{"compound": "Sc5Si3 on a Si(110) substrate, with In segregated at the interface", "method": "r2SCAN", "γ_int [J m⁻²]": 0.76}
{"compound": "Cr on an InAlAs2(001) substrate", "method": "r2SCAN", "γ_int [J m⁻²]": 1.65}
{"compound": "ZrGa on a 6H-SiC(000-1) substrate", "method": "r2SCAN", "γ_int [J m⁻²]": 1.66}
{"compound": "Pd2B on a N-terminated diamond(001) substrate", "method": "r2SCAN", "γ_int [J m⁻²]": 3.25}
{"compound": "RuAl on a Si(001) substrate", "method": "r2SCAN", "γ_int [J m⁻²]": 0.05}
{"compound": "ZrIr2 on an AlN(000-1) substrate", "method": "r2SCAN", "γ_int [J m⁻²]": 1.96}
{"compound": "RuO2 on a BP(001) substrate", "method": "r2SCAN", "γ_int [J m⁻²]": -1.61}
{"compound": "TaNi2Ga on a BeTe(110) substrate", "method": "r2SCAN", "γ_int [J m⁻²]": 0.99}
{"compound": "Pd2Si on an AlP(110) substrate", "method": "r2SCAN", "γ_int [J m⁻²]": 1.14}
{"compound": "NbGe2 on InGaAs2(001)", "method": "r2SCAN", "γ_int [J m⁻²]": 1.11}
{"compound": "Pd3Pb on an InAlAs2(001) substrate", "method": "r2SCAN", "γ_int [J m⁻²]": 0.32}
{"compound": "RhTe on a 6H-SiC(000-1) substrate", "method": "r2SCAN", "γ_int [J m⁻²]": 0.49}